Hf<sub>5</sub>ZrFe<sub>6</sub> (Cmmm, No. 65); r2SCAN meta-GGA; calculated band-gap energy 0.00 eV
Ge<sub>6</sub>Se<sub>5</sub>Te (C2/m, No. 12), +1% strain applied along the [010] axis; BEEF-vdW; total energy per atom referenced to zero strain 0.507 meV per atom; uniaxial stress (tension positive) 0.676 GPa
Fr3Ir2O6 (R-3); r2SCAN meta-GGA; average volume per atom 20.9 Å^3/atom
HfSe<sub>3</sub>(001) (P2<sub>1</sub>/m)/RbNdO<sub>2</sub>(10-14) (R-3m); r2SCAN+rVV10; work of separation (WoS) 0.400 J m⁻²; smallest cross-interface atomic separation 3.41 Å; dipole-induced potential shift at the interface 1.25 eV
face-centered cubic nickel; rVV10; longitudinal sound speed c<sub>l</sub> 6.07 km/s; transverse sound velocity v<sub>t</sub> 3.26 km/s; θ<sub>Debye</sub> 481 K; vs experiment: longitudinal speed of sound 5777 m/s (fcc, polycrystal), transverse speed of sound 3078 m/s (polycrystal, hard), Debye temperature 440 K (calorimetric)
interface of AlGaN (Al fraction 0.5) with AlN, pseudomorphic on GaN(0001); HSE06 + SOC (remark: this method failed a lab check: barrier for holes); valence band offset of Al<sub>0.5</sub>Ga<sub>0.5</sub>N with respect to AlN 0.166 eV
Er<sub>2</sub>TeSe<sub>2</sub> (Immm, No. 71); HSE06 hybrid DFT (remark: 4f levels left out); calculated band-gap energy 2.03 eV
Mo2CrRh9 (P4/mmm); r2SCAN meta-GGA; mean Bader charge on molybdenum atoms 1.05 e; mean Bader charge on chromium atoms 0.99 e; mean Bader charge on rhodium atoms -0.34 e